crystal, symmetry, case, method, remark, result
In2F3, "C2/m, #12", electrons, r2SCAN+SOC, -, Seebeck coefficient at 900 K and a carrier concentration of 1e+18 cm⁻³ -592 μV K⁻¹; Seebeck coefficient at 900 K and a carrier concentration of 1e+19 cm⁻³ -396 μV K⁻¹; Seebeck coefficient at 900 K and a carrier concentration of 1e+20 cm⁻³ -209 μV K⁻¹; Seebeck coefficient at 900 K and a carrier concentration of 1e+21 cm⁻³ -69 μV K⁻¹
FrHgPo, "Immm, #71", -, r2SCAN+rVV10 shifted to the HSE06 gap, -, calculated absorption onset energy minus bandgap 0.00 eV; coefficient of direct absorption for 589 nm light 25 per μm; ideal PCE at 0.5 μm absorber thickness (direct transitions only) 8.2 %
MgPt2Si2, "C2/m, #12", -, r²SCAN, "metallic, and in good metals electrons carry most of the heat", "electronic thermal conductivity from the Wiedemann–Franz law at 300 K 31 W/(m K); bulk/shear modulus ratio 2.46; longitudinal sound velocity vL 4.89 km s⁻¹; transverse speed of sound 2.51 km s⁻¹; vm 2.81 km s⁻¹; Debye temperature TD 329 K; κph,min 0.85 W/(m K)"
Na4SnS4 (sodium tetrathiostannate), "P-421c, #114", -, r²SCAN, -, net spin moment 0.00 μB per atom
Sr2ZnP2, "Cmc21, #36", holes, r2SCAN+SOC, -, maximum S²σ/τ at 300 K 5.2 ×10¹⁰ W/(m K² s); maximum S²σ/τ at 600 K 17 ×10¹⁰ W/(m K² s); maximum S²σ/τ at 900 K 29 ×10¹⁰ W/(m K² s)
ScMg3Al5C6, P31m, -, r2SCANh, -, calculated VBM–CBM gap 2.57 eV
BaVO2(PO4), "P21/c, #14", "(10-2) surface plane, terminated by O over O, from the bulk band edges", HSE, -, surface ionization potential 8.00 eV
Ca3AuAl3Si2, "P-62m, #189", -, r²SCAN, -, absolute value of eQV_zz/h at the aluminum nucleus 4.27 MHz; highest Al NQR frequency 1.23 MHz; Vzz(Si) -4.52 ×10²¹ V/m²; asymmetry parameter of the electric field gradient at Si 0.00
Mo7SiS16, "Cm, #8", temperature: 300, "self-consistent phonons (a learned potential corrected by r2SCAN+D4, on DFT's structure as the potential relaxed it when warm)", -, "static-limit frequency of the softest q = 0 optical phonon at 300 K from SCPH with a machine-learned force field corrected to r²SCAN 99 cm^-1; SCPH anharmonicity parameter σ at T = 300 K with quantum nuclear motion, using an interatomic potential corrected to the r2SCAN level 0.16; V(300 K) from SCPH with an ML potential corrected to r²SCAN 18.29 Å3/atom; SCPH phonon free energy at 300 K using a machine-learned potential corrected to r2SCAN 22.6 meV per atom"
sulvanite Cu3NbSe4, P-43m, -, BEEF-vdW, -, E_f -0.51 eV/atom
La(111) on CaF2(110) (fluorite structure), -, -, r2SCAN+rVV10, this method failed a lab check: a work of adhesion's change between two substrates, "work of interfacial separation per unit area 0.75 J m-2; effective work of adhesion min(W_sep, 2γ_metal) 0.75 J m-2; contact angle (CA) 97 degrees"
Ca3La3YS8, "R-3m, #166", -, r2SCAN+rVV10, -, lightness (L*) 39; a* (CIELAB colour) 5; CIE b* -7; metric chroma C*ab 9
Nb7S8, P3m1, "(0001) surface, ending in 3 S over 4 Nb", r²SCAN, -, E_vac − EF 5.27 eV
Sc2ZrNi3, "Cmmm, #65", -, r²SCAN, -, lightness (L*) 69; a* (CIELAB colour) 1; CIE b* -2; metric chroma C*ab 2
Zr2CoPt, Amm2, -, r²SCAN, -, Vzz(Co) 5.28 ×10²¹ V/m²; asymmetry parameter of the electric field gradient at Co 0.55; absolute value of eQV_zz/h at the cobalt nucleus 53.6 MHz; highest Co NQR frequency 11.1 MHz
CoRh4Zn2Ge, "P4/mmm, #123", -, r²SCAN, -, Vzz(Co) -13.4 ×10²¹ V/m²; asymmetry parameter of the electric field gradient at Co 0.00; absolute value of eQV_zz/h at the cobalt nucleus 136 MHz; highest Co NQR frequency 29.1 MHz; Vzz(Rh) 1.68 ×10²¹ V/m²; asymmetry parameter of the electric field gradient at Rh 0.01
ordered In0.25Al0.75P0.5As0.5, "R3m, #160", +2% biaxial strain parallel to (0001), GGA-PBEsol, -, total (electronic + ionic) dielectric constant 12.2
Y2CuZnAs2O2, "P-4m2, #115", -, LDA, doubtful: it includes the strain energy of another functional's geometry, E_f -1.97 eV/atom
Ti2TaC, "P63/mmc, #194", -, r²SCAN, -, V/N 14.3 Å3/atom
dimolybdenum carbide (111) (ζ-Fe2N type) with an indium(101) overlayer, -, -, r2SCAN+rVV10, -, "work of interfacial separation per unit area 2.46 J m-2; effective work of adhesion min(W_sep, 2γ_metal) 1.03 J m-2; contact angle (CA) 0 degrees; equilibrium interfacial distance d0 1.42 Å"
ScCrO3 (scandium chromite), "P213, #198", -, r2SCAN+U shifted to the HSE06 gap, -, absorption threshold for vertical transitions at α = 10 μm⁻¹ 4.98 eV; coefficient of direct absorption for 589 nm light 0.00 per μm; ideal PCE at 0.5 μm absorber thickness (direct transitions only) 0.0 %
ordered InSe0.25S0.75, "Pmn21, #31", electrons, r2SCAN+SOC, "The undoped crystal's own electrons and holes change the coefficient by 10 μV/K or more up to 10¹⁸ per cm³ at 900 K, and the second set's often at heavier doping and lower temperature too. Those values hang on the gap, and on giving electrons and holes the same relaxation time. r2SCAN usually makes a gap too narrow. HSE06 gives these bands a gap of 1.48 eV", Seebeck coefficient at 300 K and a carrier concentration of 1e+18 cm⁻³ -407 μV K⁻¹; Seebeck coefficient at 300 K and a carrier concentration of 1e+19 cm⁻³ -217 μV K⁻¹; Seebeck coefficient at 300 K and a carrier concentration of 1e+20 cm⁻³ -72 μV K⁻¹
RbBaBiBr6, "P-31c, #163", -, r2SCAN+rVV10, -, Vzz(Br) 20.5 ×10²¹ V/m²; asymmetry parameter of the electric field gradient at Br 0.32; absolute value of eQV_zz/h at the bromine nucleus 153 MHz; highest Br NQR frequency 77.9 MHz
ordered LiAl0.5Ga0.5Se2, "I-4, #82", -, HSE, -, bulk elastic modulus 40 GPa